DFT results

Calculations on monoclinic Zn2PtPd3Sc4 (Cm, no. 8) with MACE-MPA-0 (machine-learned potential) yield an average volume per atom of 18.4 A^3/atom.
Calculations on monoclinic ZrMnTe4 (P2/m, no. 10) with r²SCAN+rVV10 yield an EFG V_zz (Mn) of 1.83 ×10²¹ V/m², a quadrupole asymmetry parameter for manganese of 0.19, a Mn quadrupolar coupling constant C_Q (absolute value) of 14.6 MHz, a highest nuclear quadrupole resonance frequency of manganese of 4.35 MHz, an EFG V_zz (Zr) of -3.06 ×10²¹ V/m² and a quadrupole asymmetry parameter for zirconium of 0.91.
Calculations on Be on Al's site in berlinite (AlPO4) (P3121) with r²SCAN with HSE06 band edges (remark: further charges may be stable) yield a N_unpaired (q = 0) of 1 and a N_unpaired (q = -1) of 0.00.
Calculations on orthorhombic MoScMnO4 (Imma, no. 74) with r²SCAN+U yield a largest site-resolved magnetic moment of 4.09 μ_B, a saturation magnetic polarisation J_s of 0.00 T and an energetic preference for ferromagnetism over the lowest-lying alternative ordering of -82 meV per magnetic atom.
With DFT-PBEsol, we obtain for cubic GaAu2Mn (Fm-3m, no. 225) (+1.2% [110] uniaxial strain) an average volume per atom of 15.8 A^3/atom.
Calculations on monoclinic SnScCuSe3 (P21/m, no. 11) with DFT (r2SCAN) yield a shear modulus of 23.3 GPa, an E-modulus of 59.1 GPa, a Poisson's ratio of 0.27, a crystal density of 5.68 g/cc, a bulk modulus (K) of 42.4 GPa and a universal elastic anisotropy index of 1.0.
Calculations on Au(AsF6)F (P21/c) with r²SCAN+rVV10 yield an Au-projected spin moment magnitude from a calculation with spin-orbit coupling of 0.46 μ_B.
With hybrid DFT (HSE06), we obtain for CuMg5O6 (Pmma) (temperature: 300) a four-phonon scattering fraction for heat-carrying phonons at 300 K (BTE, HSE06) of 5.9 %, a phonon mean free path at 50% cumulative lattice thermal conductivity at 300 K (BTE, HSE06) of 95.6 nm and a κ_L enhancement of the isotopically pure crystal over natural abundance at 300 K in HSE06 of 4.1 %.
With r²SCAN+rVV10, we obtain for monoclinic Ba6Sb2I3Br (C2/m, no. 12) a free-carrier plasma frequency of 2.68 eV, a Fermi-surface rms average of v_F of 5.51 ×10⁵ m/s, a product of resistivity and mean free path of 39.7 ×10⁻¹⁶ Ω m², a minimum plasma frequency of 2.51 eV, a maximum plasma frequency of 2.79 eV and a product of resistivity and electron mean free path along the most favourable axis of 36.8 ×10⁻¹⁶ Ω m².
Calculations on monoclinic K2CaCu6O18As4 (C2, no. 5) with r²SCAN+U yield a spin splitting between the valence band edges of 0.28 eV and a conduction band edge splitting ΔE_c between spin channels of 0.05 eV.
With PET-OMat-S (machine-learned potential), we obtain for NiCo2Ge2 (Pmma) a bulk modulus K of 173 GPa.
Calculations on trigonal BiAu2Pd3 (P-3m1, no. 164) with DFT (r2SCAN) yield an occupation n_6p per Bi atom of 3.1 and a bismuth 6p band centre (filled states only, Fermi level at zero) of -4.19 eV.